Calculated properties

Ba₂YbIrO₆ (space group Fm3̄m, no. 225) by r2SCAN => theoretical energy gap for the semiconducting spin direction 3.44 eV
Li₃Pu₃VS₈ (space group R3̄m, no. 166) by r2SCAN => theoretical energy gap for the semiconducting spin direction 2.53 eV